Simulation summary

Task: estimate the embedded-cluster CASCI(3,5) on r²SCAN orbitals result for the chromium(III) impurity in Rb2NaAlF6 at a pressure of 4 gigapascals.
Answer: ⁴A_2 → ²E transition energy 1.966 eV, ⁴T_2 absorption band maximum 1.849 eV, Stokes shift ΔE_S(⁴T_2) 0.316 eV and luminescence energy 1.533 eV